| Crystal | Symmetry | System | Method | Remark | Result | experimental value |
|---|---|---|---|---|---|---|
| monoclinic magnesium manganese niobium oxide (Mg₂MnNb₂O₈) | #15 | - | Boltzmann equation in the hybrid HSE06 | without scattering by spins | HSE06 Boltzmann-transport lattice thermal conductivity anisotropy (highest/lowest direction) at 300 K 1.59; HSE06-BTE phonon thermal conductivity at 300 K, minimised over all directions 3.53 W/(m·K); orientation-averaged phonon thermal conductivity at 300 K calculated with the HSE06 hybrid functional 4.3 W/(m·K) | - |
| monoclinic iridium sulfide (IrS₂) | #12 | - | r2SCAN | metallic, and in good metals electrons carry most of the heat | bulk/shear modulus ratio 1.69; longitudinal sound velocity 5.01 km/s; transverse sound velocity 2.88 km/s; average sound velocity 3.20 km/s; Debye temperature θ_D 373 K; minimum lattice thermal conductivity κ_min 0.92 W/(m·K) | - |
| triclinic Zn-Ga-Sn compound ZnGa₆Sn | #2 | - | r2SCAN | - | rigidity modulus 21.5 GPa; modulus of elasticity in tension 57.5 GPa; Poisson's ratio 0.34; mass density 6.50 g/cm³; bulk modulus under hydrostatic loading 58.0 GPa; universal elastic anisotropy index 1.9 | - |
| orthorhombic potassium lithium plutonium sulfide (KLiPu₂S₄) | #63 | - | r2SCAN | - | energy above the convex hull 3 meV per atom; atomisation energy per atom 4.54 eV atom⁻¹; mass density 5.55 g/cm³; formation energy with SOC -1.925 eV atom⁻¹ | - |
| hexagonal Sr-Ni-Rh compound SrNi₂Rh₃ | #191 | - | r2SCAN | - | rigidity modulus 70.5 GPa; modulus of elasticity in tension 183 GPa; Poisson's ratio 0.30; mass density 8.85 g/cm³; bulk modulus under hydrostatic loading 149 GPa; universal elastic anisotropy index 0.04 | - |
| KLiFeBr5 | C2/c | - | r2SCAN+U+rVV10 | - | energy above the convex hull 45 meV per atom; mass density 3.42 g/cm³ | - |
| La2Cu4Zn5 | Fmmm | - | r2SCAN | - | average atomic basin volume of lanthanum from Bader analysis 22.4 Å^3; average atomic basin volume of copper from Bader analysis 16.4 Å^3; average atomic basin volume of zinc from Bader analysis 16.6 Å^3 | - |
| orthorhombic Sc-Mn-Ni compound ScMnNi | #74 | - | r2SCAN | - | elastic constant C11 193 GPa; elastic constant C12 35.2 GPa; elastic constant C13 91.2 GPa; elastic constant C22 230 GPa; elastic constant C23 72.2 GPa; elastic constant C33 177 GPa | - |
| rhombohedral hafnium sulfide (HfS₂) | #166 | Sᵢ center | r2SCAN+rVV10 with HSE06 band edges | - | ε(0/2+) − E_v 0.53 eV; E_c − ε(0/2+) 1.29 eV; ε(2-/0) − E_v 1.78 eV; E_c − ε(2-/0) 0.03 eV | - |
| rhombohedral Mn-Fe-Co-Ga compound MnFeCo₄Ga₂ | #166 | - | r2SCAN | - | logarithmic volume derivative of the magnetic moment 1.06; bulk modulus under hydrostatic loading 186 GPa | - |
| MgZn4O5 | P3m1 | N on O's site, site 1b at 1/3 2/3 0.42 | r2SCAN with HSE06 band edges | - | zero-phonon energy for hole capture at a centre of charge -1 1.61 eV | - |
| YScTe2 | P-3m1 | - | r2SCAN | - | mass density 5.83 g/cm³; energy above the convex hull of competing phases 13 meV per atom; atomisation energy per atom 4.61 eV atom⁻¹; DOS(E_F) 0.64 per eV per atom | - |
| InGaP (25% In)/In₀.₄₃₇₅Al₀.₅Ga₀.₀₆₂₅P heterojunction, strained to In₀.₂₅Ga₀.₇₅P (001) | - | - | HSE06 + spin-orbit coupling | - | hole barrier from In₀.₂₅Ga₀.₇₅P into In₀.₄₃₇₅Al₀.₅Ga₀.₀₆₂₅P 0.220 eV; theoretical E_g(In₀.₂₅Ga₀.₇₅P) 2.181 eV; theoretical E_g(In₀.₄₃₇₅Al₀.₅Ga₀.₀₆₂₅P) 2.140 eV | - |
| hexagonal titanium tantalum aluminum carbide (Ti₆TaAlC₄) | #187 | Va_Ti (q = 0) center (site 3 of 3), 48-atom supercell | PBEsol | - | DOS near E_F (about ±0.4 eV) 0.491 states/eV per atom | - |
| cubic sodium europium iridium hydride (NaEuIrH₆) | #216 | - | r2SCAN | - | electric field gradient V_zz at Na 0.00 ×10²¹ V/m²; electric field gradient V_zz at Eu 0.00 ×10²¹ V/m²; electric field gradient V_zz at Ir 0.00 ×10²¹ V/m²; electric field gradient V_zz at H 1.12 ×10²¹ V/m²; EFG asymmetry parameter η at the H site 0.17; H NQCC (absolute value) 0.078 MHz | - |
| triclinic Ho₂CuGe₄O₁₂ | #2 | - | r2SCAN | - | elastic constant C11 138 GPa; elastic constant C12 75.4 GPa; elastic constant C13 85.9 GPa; elastic constant C22 177 GPa; elastic constant C23 84.2 GPa; elastic constant C33 201 GPa | - |
| Co3Al2B2 | Cmmm | - | r2SCAN, harmonic | - | maximum phonon frequency (r2SCAN) 878 cm⁻¹; lowest cell-doubling phonon frequency (r2SCAN, negative if imaginary) 72 cm⁻¹; ratio of upper to lower edge energy of the lowest-energy phonon gap with the r2SCAN meta-GGA (taken as 1 if gapless) 1.13; r2SCAN harmonic volumetric specific heat at 298 K 3.348 MJ/(m³·K) | - |
| monoclinic manganese gallium oxide (MnGa₂O₄) | #12 | - | HSE06 | - | theoretical bandgap 3.06 eV | - |
| tetragonal Mg-Zr-Co compound Mg₂ZrCo | #99 | - | r2SCAN | - | Im ε_inter at ħω = 3 eV 16; Im ε_inter at ħω = 5 eV 6.0 | - |
| cubic strontium gold antimonide (SrAu₄Sb) | #216 | - | r2SCAN | - | Im ε_inter at ħω = 0.5 eV 0.44; Im ε_inter at ħω = 0.75 eV 25; Im ε_inter at ħω = 1 eV 21; Im ε_inter at ħω = 1.25 eV 25; Im ε_inter at ħω = 1.5 eV 35; Im ε_inter at ħω = 2 eV 22 | - |
| BaCuP | P-6m2 | - | LDA | - | G_VRH 42.31 GPa; Young's modulus (Voigt–Reuss–Hill average) 106.2 GPa; elastic constant C11 137.7 GPa; elastic constant C12 44.31 GPa; elastic constant C13 42.09 GPa; elastic constant C33 118.7 GPa | - |
| tetragonal Mg₂B₂₄C | #118 | N_C center | HSE06 | - | ε(0/+) − E_v 3.33 eV; E_c − ε(0/+) 0.06 eV | - |
| alpha-cristobalite GeO₂ | #92 | - | G0W0+BSE | - | ground-state direct-exciton binding energy 0.847 eV; 589 nm refractive index with excitonic contributions included 1.726 | GeO2 (amorphous): refractive index 1.607 (at 589 nm) |
| tetragonal AgPN₂ | #122 | evaluated at temperature T = 300 K | r2SCAN | - | upper cut-off frequency enclosing 50% of the integrated spectral thermal conductivity κ(ω) 58 cm⁻¹; upper cut-off frequency enclosing 90% of the integrated spectral thermal conductivity κ(ω) 385 cm⁻¹ | - |